First-principles data

monoclinic Sb2 Sn2 Zn1 (10-1) [No. 12]; r2SCAN+rVV10; work function: 4.04 eV
orthorhombic Pd1 Sm1 Sn1 (001) [No. 62], PdSn-terminated, with Sm beneath; DFT-r2SCAN; work function: 4.38 eV
cubic Ir1 Rh3 (111) [No. 221], 6.6 Å film; r2SCAN+SOC; work function: 5.13 eV
tetragonal Ce1 Rh1 Si3 (001) [No. 107], Ce-terminated, with Si beneath; DFT-r2SCAN; work function: 2.53 eV
tetragonal SrRuO3 (101) [No. 140], SrO-terminated, with O beneath; DFT-r2SCAN; work function: 2.77 eV [experimental value: SrRuO3 (perovskite, Pnma): work function = 5.2 eV]
orthorhombic Ag2 Ga1 In1 Sr1 (010) [No. 44], 6.7 Å film; DFT-r2SCAN; work function: 3.77 eV
Hf5Si3N [P63/mcm], (0001) surface, ending in Hf2N over Hf3Si3; DFT-r2SCAN; work function: 2.76 eV
Ba5ZnIn2 [Pbam], (010) surface, 21.2 Å film; r2SCAN+SOC; work function: 2.06 eV
hexagonal Laves phase ZrAl2 (10-11), terminated by 2 Al, with Al beneath; DFT-r2SCAN; work function: 4.43 eV
hexagonal Ga1 Sr1 Zn1 (11-20) [No. 194], 4.5 Å film; DFT-PBEsol; work function: 3.12 eV
tetragonal Au1 Hf1 Pd2 (110) [No. 123], 12.1 Å film; HSE12s; work function: 4.53 eV
Th2Ge [I4/mcm], (110) surface, ending in 2 Th over Th; DFT-r2SCAN; work function: 2.69 eV